When Sc₄AlN₅ in R-3m, No. 166 is calculated with DFT-PBE, the unit-cell volume (hexagonal axes) is 327.7 Å³, the number of formula units Z is 3 and the volume per atom is 10.92 Å³.